Simulation summary

Task: estimate the r2SCAN result for L12 Ni3Pt (space group Pm-3m).
Answer: net magnetic moment 2.85 μB per formula unit

Task: estimate the r2SCAN result for CaReO4 (space group Cmcm).
Answer: net magnetic moment 0.00 μB per formula unit

Task: estimate the HSE06 result for Sn2SbVO6 (space group Pmm2) (remark: another spin order may be lower).
Answer: net magnetic moment 0.83 μB per formula unit

Q: What does PBE+U give for CuNi5F12 (space group Cmmm) (remark: another spin order may be lower)?
A: The net magnetic moment is 1.01 μB per formula unit.

Q: What does LDA give for Co4PtNi (space group P6/mmm)?
A: The net magnetic moment is 7.89 μB per formula unit.

Q: What does LDA give for YFe2BSi (space group I4mm) (remark: other calculations of this phase find no net moment)?
A: The net magnetic moment is 2.90 μB per formula unit.

Task: estimate the r2SCAN result for RhB (space group P63/mmc).
Answer: net magnetic moment 0.00 μB per formula unit

Q: What does r2SCAN give for WCo3B2 (space group P6/mmm)?
A: The net magnetic moment is 0.00 μB per formula unit.